H2MgHgO2F2 in Pm; PBEsol+D3; mh* (harmonic average over directions) 2.058 m_e
SbAs5S3Se6 in Cm, monoclinic; r2SCAN+D3(BJ); mh* (harmonic average over directions) 0.369 m_e
AgAlSnTe4 in I-4; r2SCAN+rVV10; mh* (harmonic average over directions) 0.251 m_e
InTlCl6 in C2, monoclinic, -1.2% biaxial strain in the (001) plane; mBEEF (remark: doubtful); mh* (harmonic average over directions) 2.495 m_e
KHCl2 in P2_1/m, monoclinic; rev-vdW-DF2; mh* (harmonic average over directions) 2.118 m_e; shear modulus (VRH average) 5.45 GPa; Young's modulus (Voigt–Reuss–Hill average) 13.75 GPa; Poisson's ratio νH in the Hill approximation 0.261
Ge7S5SeTe in R3m; r²SCAN; mh* (harmonic average over directions) 0.538 m_e
Ga2Al2PAs3 in Pmm2; r²SCAN; mh* (harmonic average over directions) 0.225 m_e
HfCl4 in P2/c, -2% biaxial strain in the (001) plane; DFT-LDA (remark: doubtful); mh* (harmonic average over directions) 1.641 m_e
Zn3Sr3SeTeS4 in C2, monoclinic; r²SCAN; mh* (harmonic average over directions) 0.678 m_e
GaInZn2MgO6 in Pm, monoclinic, +1% biaxial strain in the (001) plane; r²SCAN; mh* (harmonic average over directions) 1.007 m_e; strain energy 2.138 meV atom⁻¹; average in-plane stress (tensile positive) 2.959 GPa
ZnLaPO in R-3m, rhombohedral; r²SCAN; mh* (harmonic average over directions) 0.423 m_e
ordered Mg0.2Zn0.8Se0.8Te0.2 in Imm2, orthorhombic, -1.2% biaxial strain in the (001) plane; r²SCAN (remark: doubtful); mh* (harmonic average over directions) 0.362 m_e